Crystal & Space group & Method & Result \\
\hline
YCuSnTe3 & Pnma & r²SCAN+rVV10 & theoretical density 6.41 g/cc \\
SrHfTe3 & Pnma & r²SCAN+rVV10 & ΔEf -1.35 eV/atom \\
HfSiTe & P4/nmm & r²SCAN+rVV10 & incompressibility 54 GPa \\
NaNp2S3 & Immm & DFT-HSE06 & computed band-gap energy 0.00 eV \\